With r²SCAN with HSE06 band edges, we obtain for O-site F (F_O) in CaZn3O4 (calcium zinc oxide) in Cm (site 2a at 0.57 0 0.25, in the growth that favours it most) a formation energy at the VBM for charge state +1 of -2.02 eV and a formation energy at the VBM for charge state 0 of 0.96 eV.
Calculations on Si-site P (P_Si) in ZnCu2SiTe2S2 in C2 (in the growth that favours it most) with r²SCAN with HSE06 band edges yield a formation energy at the VBM for charge state +1 of 1.29 eV, a formation energy at the VBM for charge state 0 of 2.18 eV, a formation energy at the VBM for charge state -1 of 3.31 eV, a formation energy at the VBM for charge state -2 of 5.30 eV and a formation energy at the VBM for charge state -3 of 7.50 eV.
Calculations on P-site S (S_P) in SrP3 (strontium phosphide) in C2/m (site 8j at 0.15 0.25 0.99, in the growth that favours it most) with r²SCAN with HSE06 band edges yield a formation energy at the VBM for charge state +1 of 1.52 eV, a formation energy at the VBM for charge state 0 of 2.07 eV and a formation energy at the VBM for charge state -1 of 2.75 eV.
With r²SCAN with HSE06 band edges, we obtain for Mg on Ga's site in wolframite-type GaTaO4 in P2/c (in the growth that favours it most) a formation energy at the VBM for charge state +1 of 1.20 eV, a formation energy at the VBM for charge state 0 of 1.81 eV and a formation energy at the VBM for charge state -1 of 2.73 eV.
With r²SCAN+rVV10 with HSE06 band edges, we obtain for a H interstitial (H_i) in TlNdS2 (thallium neodymium sulfide) in R-3m (in the growth that favours it most) a formation energy at the VBM for charge state +1 of 0.92 eV and a formation energy at the VBM for charge state -1 of 2.56 eV.
With r²SCAN with HSE06 band edges, we obtain for Li on Cd's site in Cd2(SO4)(OH)2 in C2/c (in the growth that favours it most) (remark: further charges may be stable) a formation energy at the VBM for charge state +1 of 2.52 eV, a formation energy at the VBM for charge state 0 of 1.86 eV and a formation energy at the VBM for charge state -1 of 3.47 eV.
Calculations on Br-site Se (Se_Br) in K8At5Br3 in R-3m (in the growth that favours it most) with r²SCAN+rVV10 with HSE06 band edges (remark: further charges may be stable) yield a formation energy at the VBM for charge state 0 of 1.00 eV and a formation energy at the VBM for charge state -1 of 2.70 eV.
With r²SCAN+rVV10 with HSE06 band edges, we obtain for O on As's site in Ca8AsP3I4 in R-3m (in the growth that favours it most) (remark: further charges may be stable) a formation energy at the VBM for charge state +1 of -0.35 eV and a formation energy at the VBM for charge state 0 of 1.80 eV.
With r²SCAN+rVV10 with HSE06 band edges, we obtain for a Na-on-Ga antisite (Na_Ga) in K6Na3GaSb4 (potassium sodium gallium antimonide) in P63/mmc (in the growth that favours it most) a formation energy at the VBM for charge state +2 of 1.38 eV, a formation energy at the VBM for charge state +1 of 1.32 eV, a formation energy at the VBM for charge state 0 of 1.51 eV, a formation energy at the VBM for charge state -1 of 2.01 eV and a formation energy at the VBM for charge state -2 of 3.32 eV.
With r²SCAN with HSE06 band edges, we obtain for Bi-site N (N_Bi) in half-Heusler BiNiSc (in the growth that favours it most) (remark: further charges may be stable) a formation energy at the VBM for charge state -3 of 5.28 eV.
Calculations on interstitial Ge (Ge_i) in Ca2Ge7O16 in P-4b2 (in the growth that favours it most) with r²SCAN with HSE06 band edges (remark: further charges may be stable) yield a formation energy at the VBM for charge state +4 of -8.36 eV, a formation energy at the VBM for charge state +2 of -4.59 eV and a formation energy at the VBM for charge state 0 of 2.77 eV.
Calculations on Bi-site C (C_Bi) in Sr2MgBiSb (strontium magnesium bismuth antimonide) in Cmc21 (in the growth that favours it most) with r²SCAN+rVV10 with HSE06 band edges (remark: further charges may be stable) yield a formation energy at the VBM for charge state 0 of 2.78 eV and a formation energy at the VBM for charge state -1 of 3.13 eV.
Calculations on Cu on Sn's site in stannite Cu2CdSnS4 in I-42m (in the growth that favours it most) with r²SCAN with HSE06 band edges yield a formation energy at the VBM for charge state -3 of 4.96 eV.
Calculations on a missing Ag atom (v_Ag) in AgDy3GeS7 in P63 (in the growth that favours it most) with r²SCAN with HSE06 band edges yield a formation energy at the VBM for charge state +1 of -0.21 eV, a formation energy at the VBM for charge state 0 of 0.19 eV and a formation energy at the VBM for charge state -1 of 1.04 eV.
With r²SCAN with HSE06 band edges, we obtain for V on Mg's site in Mg6Se5S in C2/m (site 4i at 0.26 0 0.75, in the growth that favours it most) a formation energy at the VBM for charge state +3 of -0.55 eV, a formation energy at the VBM for charge state +2 of -0.80 eV, a formation energy at the VBM for charge state +1 of -0.65 eV, a formation energy at the VBM for charge state 0 of 0.36 eV and a formation energy at the VBM for charge state -1 of 3.76 eV.
Calculations on interstitial Ni in 2H-BaNiO3 in P63/mmc (in the growth that favours it most) with r²SCAN with HSE06 band edges yield a formation energy at the VBM for charge state +1 of -0.33 eV, a formation energy at the VBM for charge state -1 of 4.33 eV and a formation energy at the VBM for charge state -2 of 7.00 eV.